Calculated properties

Ti6Co2Zn (Immm) was studied in r²SCAN, where its formation energy relative to the convex hull equals 112 meV per atom, its energy of cohesion equals 4.47 eV/atom, its electronic density of states at the Fermi level N(E_F) equals 0.83 per eV per atom, its γ_band equals 17.64 mJ/(mol K²) and its calculated density equals 5.64 g/cm3.